{"compound": "Ba₂NbMoO₆ (barium niobium molybdenum oxide)", "space_group": "No. 225", "method": "r²SCAN+U", "formation enthalpy [eV/atom]": -3.04}